Computed values

Formula & Symmetry & Theory & ħω_p [eV] & rms Fermi velocity ⟨v_F²⟩^(1/2) [×10⁵ m/s] & λ × ρ$_{0}$ [×10⁻¹⁶ Ω m²] & min. plasma freq. [eV] & Largest intraband plasma frequency [eV] & Figure of merit ρλ along the optimal transport axis [×10⁻¹⁶ Ω m²] \\
\hline
Mg$_{2}$Rh$_{5}$SnP$_{2}$ & P4/mbm & DFT-r2SCAN & 4.18 & 5.37 & 17.1 & 2.52 & 6.31 & 8.03 \\
NbPt$_{2}$Be & P4/mmm & DFT-r2SCAN & 5.84 & 6.90 & 11.5 & 5.03 & 6.21 & 9.88 \\
Ag$_{3}$Au$_{5}$ & Pmm2 & DFT-r2SCAN & 7.81 & 12.5 & 10.5 & 7.41 & 8.34 & 9.45 \\
SrCu$_{3}$ & Pmmn & DFT-r2SCAN & 5.08 & 7.35 & 15.1 & 2.92 & 6.26 & 11.0 \\
Tl$_{2}$MnNpTe$_{4}$ & P2/m & r2SCAN+rVV10 & 0.58 & 1.73 & 293 & 0.50 & 0.64 & 251 \\
Pd$_{4}$Pt$_{15}$Ag & P4/mmm & DFT-r2SCAN & 5.80 & 3.58 & 6.30 & 5.33 & 6.02 & 5.71 \\
SrNi$_{5}$Zn$_{7}$ & Imm2 & DFT-r2SCAN & 4.23 & 4.97 & 14.4 & 2.76 & 5.43 & 9.11 \\
Zr$_{6}$Co$_{2}$Ir & Immm & DFT-r2SCAN & 2.11 & 1.94 & 23.3 & 1.77 & 2.45 & 17.3 \\